Computed values

Task: estimate the HSE06 result for Cu2SnTe3 (space group Imm2).
Answer: unit-cell volume 348.0 Å³ and number of atoms in the cell 12

Task: estimate the SevenNet-l3i5 (machine-learned potential) result for LiNbO3-type zinc metagermanate.
Answer: unit-cell volume (hexagonal axes, Z = 6) 298.8 Å³

Task: estimate the r2SCAN result for trigonal Cd₇HgTe₈ (space group P3m1, trigonal).
Answer: unit-cell volume 565.1 Å³ and number of formula units Z 1

Q: What does MACE-MPA-0 (machine-learned potential) give for tetragonal O₈Si₂TaY (space group I-4m2, tetragonal)?
A: The unit-cell volume is 274.1 Å³ and the number of formula units Z is 2.